Calculated properties

1. CdZn7Pt in Fmm2: PBEsol cell volume 523.3 Å³, number of atoms in the cell 36
2. GaInPAs in Pmm2: PBEsol conventional cell volume 191.4 Å³, number of formula units Z 2, volume per atom 23.92 Å³
3. beta-GaInO3: SevenNet-0 (machine-learned potential) unit cell volume 242.0 Å³, number of atoms in the cell 20
4. Ti2HfPb3O9 in P-3m1: r²SCAN volume of the conventional unit cell (Z = 1) 193.0 Å³
5. Cs2NaWCl6 in Fm-3m: r2SCAN+U+rVV10 cell volume V (Z = 4) 1113 Å³, volume per atom 27.83 Å³
6. umangite (Cu3Se2): PBE conventional cell volume (10 atoms) 178.6 Å³, volume per atom 17.86 Å³
7. SnIrMnTi in F-43m: HISS+SOC unit cell volume (Z = 4) 234.7 Å³
8. Mn2LaC2 in I4/mmm: r²SCAN conventional cell volume 129.7 Å³, number of formula units Z 2
9. TlPr3N in Pm-3m: r²SCAN unit cell volume (5 atoms) 130.8 Å³
10. CaBiF6 in R-3: PBEsol volume of the conventional unit cell (hexagonal axes) 461.8 Å³, number of formula units Z 3, volume per atom 19.24 Å³
11. Cu3Ti in Pm-3m: PBEsol cell volume (Z = 1) 51.53 Å³
12. ZnMg2 in P-6m2: PBE conventional cell volume (6 atoms) 119.9 Å³
13. Al2GaN3 in Imm2: PET-OMAD-S (machine-learned potential) cell volume 129.4 Å³, number of formula units Z 2
14. Mg3TeSe2 in Immm: WC volume of the conventional unit cell 271.5 Å³, number of formula units Z 2, volume per atom 22.62 Å³
15. Sn2Ca3BaSb4 in C2: SevenNet-l3i5 (machine-learned potential) conventional cell volume 642.4 Å³, number of formula units Z 2
16. GaPt2Fe in I4/mmm: PET-OMat-S (machine-learned potential) volume of the unit cell 116.0 Å³, number of atoms in the cell 8